Computed values

double perovskite Ba2MgTeO6(100) slab, top layer a half-occupied layer of Ba, then O by r2SCAN -> outward displacement of the outermost Ba atoms relative to the slab centre -0.19 angstrom
double perovskite Ba2MnMoO6(100) slab [#225], top layer a half-occupied layer of Ba, then O by r2SCAN+U -> outward displacement of the outermost Ba atoms relative to the slab centre -0.31 angstrom
KLaTiO4 [P4/nmm], (001) surface, ending in K over O by r2SCAN -> outward displacement of the outermost K atoms relative to the slab centre -0.01 angstrom
Sr3Se2S(010) slab [#71], top layer Sr3Se2S, then Sr3Se2S by r2SCAN+rVV10 -> outward displacement of the outermost Sr atoms relative to the slab centre -0.07 angstrom, outward displacement of the outermost Se atoms relative to the slab centre 0.05 angstrom, outward displacement of the outermost S atoms relative to the slab centre -0.07 angstrom
ordered W0.25Mo0.75(02-21) slab [#166], top layer WMo3, then WMo3 by r2SCAN -> outward displacement of the outermost Mo atoms relative to the slab centre -0.09 angstrom, outward displacement of the outermost W atoms relative to the slab centre -0.10 angstrom
Ni3Pb2S2 [R-3m], (0001) surface, ending in half a plane of Pb over S by r2SCAN -> outward displacement of the outermost Pb atoms relative to the slab centre -0.11 angstrom
BaTiSe3 [P63/mmc], (21-30) surface, ending in half a plane of Se over Se (out of BaSe), Ba (out of BaSe), half a plane of Se and 2 Ti by r2SCAN+rVV10 -> outward displacement of the outermost Se atoms relative to the slab centre -0.01 angstrom
NiAs-type PtBi [P63/mmc], (0001) surface, ending in half a plane of Bi over Pt by r2SCAN -> outward displacement of the outermost Bi atoms relative to the slab centre -0.04 angstrom
Co21Ge2B6 [Fm-3m], (100) surface, ending in half a plane of Ge over B by r2SCAN -> outward displacement of the outermost Ge atoms relative to the slab centre -0.20 angstrom
Mg3MoN3 [Cmcm], (001) surface, ending in Mg3MoN3 over Mg3MoN3 by r2SCAN -> outward displacement of the outermost Mg atoms relative to the slab centre -0.07 angstrom, outward displacement of the outermost Mo atoms relative to the slab centre 0.02 angstrom
Zr2TiAg(100) slab [#123], top layer a half-occupied layer of TiAg, then 2 Zr by r2SCAN -> outward displacement of the outermost Ti atoms relative to the slab centre -0.21 angstrom, outward displacement of the outermost Ag atoms relative to the slab centre -0.15 angstrom
MgAlF5(110) slab [#71], top layer a half-occupied layer of F, then F and MgAlF2 by r2SCAN -> outward displacement of the outermost F atoms relative to the slab centre -0.33 angstrom
Bi3SbS6(10-1) slab [#11], top layer S, then Bi by r2SCAN+rVV10 -> outward displacement of the outermost S atoms relative to the slab centre 0.00 angstrom
half-Heusler HfIrSb(100) slab, top layer a half-occupied layer of Ir, then HfSb by r2SCAN -> outward displacement of the outermost Ir atoms relative to the slab centre -0.39 angstrom
HgCd2Te3(010) slab [#9], top layer HgCdTe2, then Cd2Te2 by r2SCAN+rVV10 -> outward displacement of the outermost Te atoms relative to the slab centre 0.23 angstrom, outward displacement of the outermost Hg atoms relative to the slab centre -0.61 angstrom, outward displacement of the outermost Cd atoms relative to the slab centre -0.62 angstrom
AgIn2AsS2(116) slab [#119], top layer AgIn2AsS2, then AgIn2AsS2 by r2SCAN+rVV10 -> outward displacement of the outermost In atoms relative to the slab centre -0.50 angstrom, outward displacement of the outermost Ag atoms relative to the slab centre -0.58 angstrom, outward displacement of the outermost As atoms relative to the slab centre 0.34 angstrom
CoPd2Pt(100) slab [#99], top layer a half-occupied layer of CoPd, then PdPt by r2SCAN -> outward displacement of the outermost Co atoms relative to the slab centre -0.31 angstrom, outward displacement of the outermost Pd atoms relative to the slab centre -0.13 angstrom
BaMnFeF7(010) slab [#14], top layer F, then F and Mn by r2SCAN+U -> outward displacement of the outermost F atoms relative to the slab centre 0.47 angstrom
AlN(100) slab [#136], top layer AlN, then AlN by r2SCAN -> outward displacement of the outermost N atoms relative to the slab centre -0.15 angstrom, outward displacement of the outermost Al atoms relative to the slab centre -0.36 angstrom
Sr4AlNbO8(100) slab [#14], top layer Sr, then O by r2SCAN -> outward displacement of the outermost Sr atoms relative to the slab centre -0.10 angstrom
SiAs2Te4(0001) slab [#166], top layer Te, then As by r2SCAN+rVV10 -> outward displacement of the outermost Te atoms relative to the slab centre 0.00 angstrom
ScAsO4 [Cmcm], (112) surface, ending in O over O by r2SCAN -> outward displacement of the outermost O atoms relative to the slab centre -0.44 angstrom
SrGe2(101) slab [#62], top layer Ge, then 3 Ge by r2SCAN -> outward displacement of the outermost Ge atoms relative to the slab centre -0.10 angstrom
YNiSi3 [Cmmm], (131) surface, ending in NiSi3 over 2 Y by r2SCAN -> outward displacement of the outermost Ni atoms relative to the slab centre -0.29 angstrom
Ce2N2Se(0001) slab [#164], top layer a half-occupied layer of Se, then Ce by r2SCAN -> outward displacement of the outermost Se atoms relative to the slab centre -0.21 angstrom
Hg2CdS3(110) slab [#36], top layer HgCdS2, then Hg2S2 by r2SCAN+rVV10 -> outward displacement of the outermost S atoms relative to the slab centre 0.10 angstrom, outward displacement of the outermost Cd atoms relative to the slab centre -0.61 angstrom, outward displacement of the outermost Hg atoms relative to the slab centre -0.20 angstrom
Sr2Pd [Pnma], (100) surface, ending in Sr over Sr by r2SCAN -> outward displacement of the outermost Sr atoms relative to the slab centre -0.25 angstrom
VSbO4(100) slab [#109], top layer O, then VSbO2 by r2SCAN -> outward displacement of the outermost O atoms relative to the slab centre -0.10 angstrom
Nb3CrB7(113) slab [#63], top layer B, then NbCrB4 by r2SCAN -> outward displacement of the outermost B atoms relative to the slab centre -0.04 angstrom
ordered GeTe0.8Se0.2(107) slab [#139], top layer a half-occupied layer of Se, then Ge by r2SCAN+rVV10 -> outward displacement of the outermost Se atoms relative to the slab centre -0.27 angstrom
LaNiPN(101) slab [#129], top layer La, then Ni by r2SCAN -> outward displacement of the outermost La atoms relative to the slab centre -0.25 angstrom
BeSnAsP(010) slab [#9], top layer P, then Be by r2SCAN -> outward displacement of the outermost P atoms relative to the slab centre 0.03 angstrom